Calculated properties

Im-3m Mo (110)/Fm-3m ThN (110) interface; r2SCAN+rVV10; work of separation per unit area 3.06 J/m^2; shortest interatomic distance across the interface 2.02 angstrom; work function of Mo minus that of ThN 1.66 eV
Fm-3m PbSe (100)/P6$_3$/mmc MoTe$_2$ (0001) interface; r2SCAN+rVV10; work of separation per unit area 0.409 J/m^2; shortest interatomic distance across the interface 3.75 angstrom; interfacial dipole energy -0.0796 eV
P63/mmc Mg(0001) on I4/mcm Cr5B3(101), fit 2; r2SCAN+rVV10; work of separation per unit area 2.81 J/m^2; shortest interatomic distance across the interface 2.31 angstrom; work function of Mg minus that of Cr$_5$B$_3$ -1.07 eV
R-3m Sr$_2$NBr (0001)/P6$_3$mc ZnO (0001)A interface; r2SCAN+rVV10; work of separation per unit area 0.971 J/m^2; shortest interatomic distance across the interface 2.45 angstrom
P4mm PbTiO3(210) on P-1 Nb2Se9(001); r2SCAN+rVV10; work of separation per unit area 0.45 J/m^2; shortest interatomic distance across the interface 2.13 angstrom; interfacial dipole energy 0.09 eV
P63/mmc Ti3Al(10-10) on Cmcm ZrSi2(001); r2SCAN+rVV10; work of separation per unit area 3.69 J/m^2; shortest interatomic distance across the interface 2.51 angstrom; work function of Ti$_3$Al minus that of ZrSi$_2$ -0.78 eV
C2/m NiPS$_3$ (001)/C2/c Ta$_2$O$_5$ (100) interface; r2SCAN+rVV10; work of separation per unit area 0.39 J/m^2; shortest interatomic distance across the interface 3.04 angstrom; interfacial dipole energy -0.18 eV
I41/a CaMoO4(112) on C2/c YNbO4(22-1), fit 2; r2SCAN+rVV10; work of separation per unit area 2.09 J/m^2; shortest interatomic distance across the interface 2.33 angstrom; interfacial dipole energy -0.261 eV
Fm-3m Xe(100) on Fm-3m CaSe(100); r2SCAN+rVV10; work of separation per unit area 0.216 J/m^2; shortest interatomic distance across the interface 3.53 angstrom; interfacial dipole energy -0.560 eV
I-42m Ag$_2$ZnSnS$_4$ (001)/I4/mmm BaO$_2$ (001) interface; r2SCAN+rVV10; work of separation per unit area 0.56 J/m^2; shortest interatomic distance across the interface 2.72 angstrom; interfacial dipole energy 0.75 eV
Pnma GdGaO$_3$ (100)/I-42d CuGaS$_2$ (110) interface; r2SCAN+rVV10; work of separation per unit area 1.26 J/m^2; shortest interatomic distance across the interface 1.91 angstrom; interfacial dipole energy -1.29 eV
Pm-3m ScAl$_3$ (111)/Cmc2$_1$ Ge$_2$ON$_2$ (100) interface; r2SCAN+rVV10 (remark: this method failed a lab check: work of separation); work of separation per unit area 3.20 J/m^2
P63/mmc Ti2AlC(0001) on F-43m YNiBi(110); r2SCAN+rVV10 (remark: this method failed a lab check: work of separation); work of separation per unit area 3.09 J/m^2
P6$_3$/mmc Ru (0001)/Pm-3m LaCd (111) interface; r2SCAN+rVV10; work of separation per unit area 3.27 J/m^2; shortest interatomic distance across the interface 2.40 angstrom; work function of Ru minus that of LaCd 2.55 eV
TiN (001) on Ta$_3$N$_5$ (110) (pseudobrookite structure); r2SCAN+rVV10 (remark: this method failed its lab check); interface separation energy 1.37 J/m^2; work of adhesion (limited to the metal's work of cohesion) 1.37 J/m^2; Young–Dupré contact angle 103 °
Fm-3m Ir (100)/I4mm Pb$_2$ZrTiO$_6$ (110) [perovskite (100)] interface; r2SCAN+rVV10 (remark: this method failed a lab check: work of separation); work of separation per unit area 1.80 J/m^2
I4/mmm Ba$_2$SnO$_4$ (001)/P4/nmm CaHCl (001) interface; r2SCAN+rVV10; work of separation per unit area 0.25 J/m^2; shortest interatomic distance across the interface 3.28 angstrom; interfacial dipole energy 0.04 eV
P42/mnm MoO2(100) on R-3m CaGa2As2(10-14); r2SCAN+rVV10 (remark: this method failed a lab check: work of separation); work of separation per unit area 1.08 J/m^2
F-43m CuI (110)/I-42d CuInSe$_2$ (110) interface; r2SCAN+rVV10; work of separation per unit interface area 0.73 J/m^2; shortest interatomic distance across the interface 2.33 angstrom; dipole at the interface -0.15 eV
Pnma SrZrO$_3$ (101)/Pm-3m SrTiO$_3$ (100) interface, lattice match 2; r2SCAN+rVV10; work of separation per unit area 3.05 J/m^2; shortest interatomic distance across the interface 1.95 angstrom; interfacial dipole energy -2.74 eV
Fm-3m LiF (100)/I4/mcm SrS$_2$ (001) interface, lattice match 3; r2SCAN+rVV10; work of separation per unit area 0.166 J/m^2; shortest interatomic distance across the interface 2.73 angstrom; interfacial dipole energy -0.384 eV
Ia-3 Gd$_2$O$_3$ (110)/F-43m InP (110) interface; r2SCAN+rVV10; work of separation per unit area 0.77 J/m^2; shortest interatomic distance across the interface 2.13 angstrom; interfacial dipole energy -1.90 eV
Fm-3m K$_2$Te (110)/Fd-3m Ge (100) interface, lattice match 4; r2SCAN+rVV10; work of separation per unit area 0.686 J/m^2; shortest interatomic distance across the interface 2.65 angstrom; interfacial dipole energy -1.62 eV
I4$_1$/a BaWO$_4$ (001)/Fddd RuAl$_2$ (001) interface; r2SCAN+rVV10; work of separation per unit area 0.76 J/m^2; shortest interatomic distance across the interface 1.92 angstrom; interfacial dipole energy -1.44 eV
R3m GeTe (11-20)/R-3m KNdTe$_2$ (10-11) interface; r2SCAN+rVV10; work of separation per unit area 0.28 J/m^2; shortest interatomic distance across the interface 2.82 angstrom; interfacial dipole energy 1.04 eV
Fm-3m Mg$_2$Ge (111)/P6$_3$/m Si$_3$N$_4$ (0001) interface; r2SCAN+rVV10; work of separation per unit area 2.54 J/m^2; shortest interatomic distance across the interface 2.16 angstrom; interfacial dipole energy -1.91 eV
I4/mcm CuAl$_2$ (110)/Imm2 Cu$_2$GeTe$_3$ (010) interface; r2SCAN+rVV10; work of separation per unit area 1.04 J/m^2; shortest interatomic distance across the interface 2.42 angstrom; work function of CuAl$_2$ minus that of Cu$_2$GeTe$_3$ -0.119 eV
Fm-3m GdSb (100)/Fm-3m Cu (111) interface; r2SCAN+rVV10; work of separation per unit area 1.93 J/m^2; shortest interatomic distance across the interface 2.62 angstrom; work function of GdSb minus that of Cu -0.829 eV
P2/c GdTaO4(010) on Fd-3m Ge(111); r2SCAN+rVV10; work of separation per unit area 0.731 J/m^2; shortest interatomic distance across the interface 2.05 angstrom; interfacial dipole energy -0.804 eV
Fm-3m Au (100)/Pnma BaCeO$_3$ (010) interface; r2SCAN+rVV10 (remark: this method failed a lab check: work of separation); work of separation per unit area 0.878 J/m^2
P-31m CaSb$_2$O$_6$ (10-12)/Pnna GeAsSe (001) interface; r2SCAN+rVV10; work of separation per unit area 0.358 J/m^2; shortest interatomic distance across the interface 2.84 angstrom; interfacial dipole energy 1.06 eV
Im-3m K (100)/Pnma Ni$_3$B (011) interface, lattice match 2; r2SCAN+rVV10; work of separation per unit area 1.39 J/m^2; shortest interatomic distance across the interface 2.99 angstrom; work function of K minus that of Ni$_3$B -2.63 eV